DFT results

At the DFT (r2SCAN) level, BaCa5 (space group P4/mmm) shows a bulk modulus of 16 GPa.